Computed values

According to AM05, perovskite-type RbNbO$_{3}$ (Amm2, #38) has a cell volume (Z = 2) of 135.2 Å³. According to DFT (PBEsol), GaAs has a cell volume of 184.2 Å³ and a number of atoms in the cell of 8. At the HSE06 hybrid DFT level, WRh$_{3}$ (I4/mmm, #139) shows a cell volume (16 atoms) of 222.1 Å³. According to vdW-DF3-opt2, Cs$_{2}$H$_{2}$FCl$_{3}$ (Fmm2, #42) has a cell volume of 860.4 Å³ and a number of formula units Z of 4.